DFT results

r²SCAN gives intermetallic ThBe$_{13}$ (Fm-3c, no. 226) a cell volume V (Z = 8) of 1111 Å³ and a volume per atom of 9.920 Å³. GGA-PBEsol predicts that Al2AsSb (P3m1) has a cell volume V of 103.6 Å³, a number of formula units Z of 1 and a volume per atom of 25.91 Å³. r²SCAN predicts that SrBeF4 (P21/c) has a cell volume V (Z = 4) of 304.1 Å³ and a volume per atom of 12.67 Å³. r²SCAN predicts that Sn$_6$S$_2$SeTe$_3$ (C2/m, no. 12) has a cell volume V of 688.0 Å³, a number of formula units Z of 2 and a volume per atom of 28.67 Å³. r²SCAN predicts that intermetallic Sr$_2$PdGa$_3$ (P6$_3$/mmc, no. 194) has a cell volume V of 263.5 Å³ and a number of formula units Z of 2. HSE gives sodium gallium chloride (Na$_4$GaCl$_5$) (C2/m, no. 12) a cell volume V (Z = 2) of 475.2 Å³ and a volume per atom of 23.76 Å³. r²SCAN predicts that NaPbTiOsO6 (Cm) has a cell volume V of 235.2 Å³ and a number of formula units Z of 2. PET-MAD-S 1.6 (machine-learned potential) gives Mg$_6$SSe$_5$ (Cm, no. 8) a cell volume V (24 atoms) of 617.8 Å³.